First-principles data

Within PET-MAD-S 1.6 (machine-learned potential), WPb2 [P6222] is found to have a cell volume V (9 atoms) of 199.6 Å³.
Within r2SCAN meta-GGA, Ir1 Sb1 Te1 [Pmn2₁] is found to have a unit-cell volume (6 atoms) of 139.4 Å³.